Calculated properties

Within r2SCAN+U, Mn3F7 (P-1, no. 2) is found to have a cell volume (20 atoms) of 252.2 Å³ and a volume per atom of 12.61 Å³.
Cd2SnSiAs4 (I-42m, no. 121) was studied in DFT (r2SCAN), where its cell volume equals 418.0 Å³ and its number of formula units Z equals 2.
KSn2 (Fd-3m, no. 227) was studied in DFT (r2SCAN), where its cell volume (Z = 8) equals 748.1 Å³.
Within DFT (r2SCAN), CaLaAg (I4mm, no. 107) is found to have a cell volume (6 atoms) of 189.6 Å³ and a volume per atom of 31.60 Å³.
GaMo2O6 (Pc) was studied in r2SCAN+U, where its cell volume (18 atoms) equals 196.2 Å³ and its volume per atom equals 10.90 Å³.
Within DFT (r2SCAN), isoferroplatinum (FePt3) is found to have a cell volume (4 atoms) of 58.60 Å³ and a volume per atom of 14.65 Å³.
Within DFT (r2SCAN), Ba2SrAu3 (P-3m1) is found to have a cell volume (12 atoms) of 365.0 Å³ and a volume per atom of 30.42 Å³.
Within DFT (LDA), In6NP2As3 (P3m1, no. 156) is found to have a cell volume (Z = 1) of 294.0 Å³ and a volume per atom of 24.50 Å³.
Within PBE0, beryllium aluminate (P63mc, no. 186) is found to have a cell volume of 226.2 Å³, a number of atoms in the cell of 28 and a volume per atom of 8.080 Å³.
B2 ruthenium aluminide (Pm-3m, no. 221) was studied in HISS, where its cell volume (Z = 1) equals 26.01 Å³.
ordered Ba0.5Sr2.5Au2Zn2As4 (C2/m, no. 12) was studied in DFT (r2SCAN), where its cell volume equals 1075 Å³ and its number of atoms in the cell equals 44.
Within r2SCAN+rVV10, NiAuTe (Cm, no. 8) is found to have a cell volume of 2796 Å³ and a number of atoms in the cell of 156.